vdW-DF3-opt2 predicts that the (10-10) surface of Li2NbF6 in P-31m (17.1 Å film) (remark: doubtful: a missing or small moment may come from starting with too little spin, or none) has a work function of 3.09 eV.

r2SCAN+rVV10 predicts that a (210) slab of InSb2Te in P4/mmm, #123 has a work function of 4.38 eV.

r2SCAN predicts that a (100) slab of Hf4N5 in I4/m, #87 has a work function of 2.19 eV.

r2SCAN+rVV10 gives the (331) surface of Rh in Fm-3m a work function of 4.76 eV. In the lab, Rh (fcc, Fm-3m) shows a work function of 4.98 eV (298 K).

r2SCAN gives a (011) slab of Al5Pd2Sr in Immm, #71 (outermost layer half a layer of Sr, subsurface Al) a work function of 2.85 eV.

SCAN+rVV10 gives a (10-10) slab of Pt2Sc3 in P-3m1, #164 (15.7 Å thick) a work function of 3.93 eV.

r2SCAN gives a slab cut parallel to the (110) plane of Al3Pt2Rh (thickness ≈ 8 Å, Ti substituted for the outermost Al) a work function of 4.42 eV.

r2SCAN gives a (10-11) slab of CrO2Pd delafossite (outermost layer half a layer of O, subsurface half a layer of Cr, half a layer of O, half a layer of Pd and O) a work function of 5.35 eV.

r2SCAN+D3(BJ) predicts that the (101) surface of Y5PdCu4 in P4/mmm (10.1 Å film) has a work function of 3.48 eV.

r2SCAN predicts that a (001) slab of L10 PdZn in P4/mmm, #123 (outermost layer Pd, subsurface Zn) has a work function of 4.79 eV.

MS1 gives a (10-11) slab of FeMn3 in P6_3/mmc, #194 (11.5 Å thick) a work function of 4.49 eV.

r2SCAN gives a (001) slab of BaSn2Zn2 in P4/nmm, #129 (outermost layer half a layer of Ba, subsurface Sn) a work function of 2.85 eV.